Within PBE+U, GdAl3B3 (P63/mmc) is found to have a conventional cell volume (14 atoms) of 209.9 Å³ and a volume per atom of 14.99 Å³.
Within PBE0, FeSi-type cobalt monosilicide is found to have a conventional cell volume (Z = 4) of 87.60 Å³.
NaGeBi (P63mc) was studied in PET-OMat-S (machine-learned potential), where its conventional cell volume equals 185.3 Å³ and its number of formula units Z equals 2.
LaAuAsH (P3m1) was studied in PBEsol, where its volume of the unit cell equals 72.27 Å³ and its number of formula units Z equals 1.